First-principles data

Ga4GeS4 in I-4, #82 | HSE | calculated least direct gap: 2.85 eV
BaSm2Ti4O12 in Pm, #6 | HSE (remark: 4f levels left out) | calculated least direct gap: 3.85 eV
GaAl2SnSe6 in C2/c, #15 | HSE | calculated least direct gap: 0.62 eV | calculated band gap with spin-orbit coupling: 0.45 eV
LuVF6 in C2/m, #12 | HSE | calculated least direct gap: 3.64 eV
Ba2H3F in Pmc21 | HSE | calculated least direct gap: 4.81 eV | calculated band gap with spin-orbit coupling: 4.66 eV
Y2NiCoO6 in P2_1/c, #14 | HSE | calculated least direct gap: 2.07 eV
NH4N5 in Pcca, #54 | HSE | calculated least direct gap: 7.25 eV | calculated band gap with spin-orbit coupling: 7.18 eV
V2SiO5 in Fddd, #70 | r²SCAN+U | calculated least direct gap: 1.51 eV
Rb2YCu3F12 in C2 | r²SCAN | calculated least direct gap: 0.41 eV
LiPuSnCl6 in P-31c, #163 | HSE | calculated least direct gap: 3.31 eV
NaLuAs2O7 in C2, #5 | r²SCAN | calculated least direct gap: 4.41 eV
Cs2Zn4V4O15 in C2/c, #15 | HSE | calculated least direct gap: 4.90 eV | calculated band gap with spin-orbit coupling: 4.90 eV